Simulation summary

When AtIBr (space group P-1, #2) is calculated with r2SCAN+rVV10, the density is 5.24 g/cm³.
In experiments on K2Sr(SO4)2 (R-3m), the density is 3.2 g/cm³ (kalistrontite). When palmierite-type potassium strontium sulfate is calculated with DFT-r2SCAN, the density is 3.32 g/cm³, the energy above competing phases is -10 meV/atom and the cohesive energy is 4.70 eV/atom.